Crystal, Symmetry, Functional, Result
RuIrNi₂Al₄, "R-3m, rhombohedral", PBE, unit cell volume (hexagonal axes) 311.4 Å³; number of atoms in the cell 24
CuZn₂GaTe₄, "I-42m, tetragonal", r²SCAN, unit cell volume 446.9 Å³; number of formula units Z 2